DFT results

Cs4RbK3F8 [R-3m]
functional: r2SCAN
distance between the nearest potassium and fluorine atoms: 2.74 Å
distance between the nearest rubidium and fluorine atoms: 2.79 Å
distance between the nearest cesium and fluorine atoms: 2.92 Å